According to DFT (r2SCAN), La(SH)S (P21/m) has an electron effective mass along [10−1] of 1.5 m0, an effective mass of electrons at an angle of 19° to [101] of 2.0 m0 and a m_e* along b of 6.1 m0.
At the r2SCAN+U level, orthorhombic Ba1 Co1 Er2 O5 (Pnma, #62) shows an enthalpy of formation of -3.21 eV per atom.
According to DFT (r2SCAN), tetragonal P1 V1 Zr1 (P4/nmm, #129) has an interband ε_2 at 0.5 eV of 57, an interband ε_2 at 0.75 eV of 36, an interband ε_2 at 1 eV of 28, an interband ε_2 at 1.25 eV of 29, an interband ε_2 at 1.5 eV of 30 and an interband ε_2 at 2 eV of 23.
At the r2SCAN+rVV10 level, cubic Au3 Sn1 (Pm-3m, #221) shows a computed VBM–CBM gap of 0.00 eV.
At the r2SCAN+D4 level, triclinic Ge4 S3 Se1 (P-1, #2) shows a magnetization M of 0.00 μ_B/atom.
At the DFT (r2SCAN) level, Ba2CuAu6Bi (C2/m) shows a plasma frequency of 3.18 eV, a v_F,rms of 5.40 ×10⁵ m/s, a ρλ of 28.7 ×10⁻¹⁶ Ω m², a minimum plasma frequency of 2.10 eV, a Drude plasma energy (maximum over directions) of 3.87 eV and a product of resistivity and electron mean free path along the most favourable axis of 20.8 ×10⁻¹⁶ Ω m².
According to r2SCAN + SOC, Cu2CdSnTe2Se2 (Fmm2) (remark: The undoped crystal's own electrons and holes change the coefficient by 10 μV/K or more up to 10¹⁹ per cm³ at 300 K, up to 10²⁰ at 600 K and up to 10²⁰ at 900 K, and the second set's often at heavier doping and lower temperature too. Those values, of which some even have their sign reversed, hang on the overlap, and on giving electrons and holes the same relaxation time. r2SCAN can close a real gap. HSE06 gives these bands a gap of 0.39 eV) has an intrinsic Seebeck coefficient along the c axis at 300 K of -12 μV K⁻¹, an intrinsic Seebeck coefficient along the c axis at 600 K of -32 μV K⁻¹ and an intrinsic Seebeck coefficient along the c axis at 900 K of -33 μV K⁻¹.
According to r2SCAN + SOC, conduction-band electrons in orthorhombic Ba2 Br2 O1 (Ibam, #72) has an absolute Seebeck coefficient S(T = 900 K) at doping level N = 1e+18 cm⁻³ of -572 μV K⁻¹, an absolute Seebeck coefficient S(T = 900 K) at doping level N = 1e+19 cm⁻³ of -375 μV K⁻¹ and an absolute Seebeck coefficient S(T = 900 K) at doping level N = 1e+20 cm⁻³ of -188 μV K⁻¹.
At the DFT (r2SCAN) level, Sr6Rh2Au (P-31m) shows an unscreened intraband plasma energy of 2.20 eV, a lowest plasmon frequency of 9.15 eV, a LSPR quality factor −ε′/ε″ (λ = 633 nm) of 0.37, a solar absorptance of an opaque sample of 46 %, a VLT (10 nm film) of 44 % and a width of the energy range where the principal components of Re ε differ in sign of 0.00 eV.
According to PET-OMAD-S (machine-learned potential), trigonal Mg2 S1 Te1 (P3m1, #156) (+0.75% biaxial strain parallel to (0001)) has a softest optical mode frequency at q = 0 (negative if unstable) of 57.88 cm^-1.
According to r2SCAN+rVV10, rhombohedral Au3 Br4 Cs8 H1 (R-3m, #166) has a d_NN(Cs–H) of 3.43 angstrom, a d_NN(Cs–Au) of 3.55 angstrom and a d_NN(Cs–Br) of 3.56 angstrom.
At the r2SCAN+rVV10 level, monoclinic B1 O3 Sb1 (Cc, #9) shows a C46 of 2.5 GPa.
At the SCAN+rVV10 level, orthorhombic Bi1 Ir1 O8 Tl2 (Cmmm, #65) shows an enthalpy of formation of -0.80 eV per atom.
According to r2SCAN+rVV10, rhombohedral Ag2 Cl6 La1 Na1 (R-3, #148) has a d_NN(Ag–Cl) of 2.67 angstrom, a d_NN(Na–Cl) of 2.75 angstrom and a d_NN(La–Cl) of 2.80 angstrom.
According to DFT-PBEsol, a (101) slab of tetragonal Ga10 Pd1 Sr2 (I4/mmm, #139) (film thickness 8.6 Å) has a surface energy σ of 0.93 J m-2.
At the a dielectric-dependent hybrid + SOC level, SrGeO3/SrTiO3 on SrTiO3(001) shows a valence band offset of the first layer with respect to the second layer of -0.143 eV, a computed energy gap of the first layer of 2.206 eV and a computed energy gap of the second layer of 3.447 eV.